Compound & Symmetry & Method & Result \\
\hline
Rh4Pt & I4/m & DFT-PBEsol & unit cell volume 138.0 Å³; number of formula units Z 2 \\
Sc3Y2Al2N7 & R-3m & DFT-HSE06 & unit cell volume (hexagonal axes) 474.9 Å³; number of formula units Z 3; volume per atom 11.31 Å³ \\